Computed values

Compound	Symmetry	Functional	Remark	Result
potassium strontium palladium oxide K3Sr2PdO6	No. 12	HSE06	-	largest sphere-integrated Pd moment magnitude 0.39 Bohr magnetons; largest sphere-integrated O moment magnitude 0.12 Bohr magnetons
europium nickel fluoride EuNiF5	No. 15	HSE06	-	largest sphere-integrated Eu moment magnitude 5.83 Bohr magnetons; largest sphere-integrated Ni moment magnitude 1.75 Bohr magnetons
Co2Ti3P6TeO24	No. 146	HSE06	-	largest sphere-integrated Co moment magnitude 2.65 Bohr magnetons; largest sphere-integrated Ti moment magnitude 0.64 Bohr magnetons
americium titanium oxide Am2TiO4	No. 139	HSE06	-	largest sphere-integrated Am moment magnitude 6.00 Bohr magnetons; largest sphere-integrated Ti moment magnitude 0.21 Bohr magnetons
rubidium chromium molybdenum fluoride Rb2Cr3MoF12	No. 12	HSE06	-	largest sphere-integrated Cr moment magnitude 3.12 Bohr magnetons; largest sphere-integrated Mo moment magnitude 1.69 Bohr magnetons
barium cadmium cobalt fluoride BaCdCoF6	No. 163	HSE06	-	largest sphere-integrated Co moment magnitude 2.66 Bohr magnetons
rhodium antimonide Rh3Sb	No. 139	HSE06	-	largest sphere-integrated Rh moment magnitude 0.98 Bohr magnetons
Tl2MnCl4	P21/m	HSE06	-	largest sphere-integrated Mn moment magnitude 4.29 Bohr magnetons
La2PdInO6	P21/c	HSE06	-	largest sphere-integrated Pd moment magnitude 0.57 Bohr magnetons; largest sphere-integrated O moment magnitude 0.12 Bohr magnetons
lanthanum titanium oxide LaTi6O12	No. 8	HSE06	-	largest sphere-integrated Ti moment magnitude 0.64 Bohr magnetons
magnesium manganese oxide Mg11Mn2O13	No. 71	HSE06	-	largest sphere-integrated Mn moment magnitude 4.16 Bohr magnetons
rubidium lanthanum mercury fluoride Rb2LaHgF8	No. 2	HSE06	-	largest sphere-integrated Hg moment magnitude 0.34 Bohr magnetons; largest sphere-integrated F moment magnitude 0.17 Bohr magnetons
Sr2BiFeO5	Cmc21	HSE06	-	largest sphere-integrated Fe moment magnitude 3.71 Bohr magnetons; largest sphere-integrated O moment magnitude 0.23 Bohr magnetons
MnVO3-II	-	HSE06	-	largest sphere-integrated Mn moment magnitude 4.16 Bohr magnetons; largest sphere-integrated V moment magnitude 0.78 Bohr magnetons
Ba2Ti2O5	P4/mmm	HSE06	-	largest sphere-integrated Ti moment magnitude 0.34 Bohr magnetons
Cr2P2O7	C2/m	HSE06	-	largest sphere-integrated Cr moment magnitude 3.13 Bohr magnetons
mercury titanium vanadium iodide HgTiVI6	No. 149	HSE06	-	largest sphere-integrated V moment magnitude 2.66 Bohr magnetons
barium praseodymium nickel oxide BaPr2NiO5	No. 71	HSE06	4f moments left out	largest sphere-integrated Ni moment magnitude 1.64 Bohr magnetons
infinite-layer LaNiO2	-	HSE06	-	largest sphere-integrated Ni moment magnitude 1.03 Bohr magnetons
OsOF3	No. 63	HSE06	-	largest sphere-integrated Os moment magnitude 1.03 Bohr magnetons; largest sphere-integrated F moment magnitude 0.11 Bohr magnetons
Mn2Ti3Sb(PO4)6	No. 146	HSE06	-	largest sphere-integrated Mn moment magnitude 4.41 Bohr magnetons; largest sphere-integrated Ti moment magnitude 0.71 Bohr magnetons
CuMgP4O12	No. 15	HSE06	-	largest sphere-integrated Cu moment magnitude 0.82 Bohr magnetons
K2MnF5·H2O	No. 11	HSE06	-	largest sphere-integrated Mn moment magnitude 3.28 Bohr magnetons
LiNbO3-type LiUO3	-	HSE06	-	largest sphere-integrated U moment magnitude 0.90 Bohr magnetons
lead magnesium manganese fluoride PbMgMn2F8	No. 65	HSE06	-	largest sphere-integrated Mn moment magnitude 4.25 Bohr magnetons
Na3Mn2PuO6	C2/m	HSE06	-	largest sphere-integrated Mn moment magnitude 4.25 Bohr magnetons; largest sphere-integrated Pu moment magnitude 2.90 Bohr magnetons; largest sphere-integrated O moment magnitude 0.12 Bohr magnetons
cesium strontium uranium chloride CsSrUCl6	No. 163	HSE06	-	largest sphere-integrated U moment magnitude 2.72 Bohr magnetons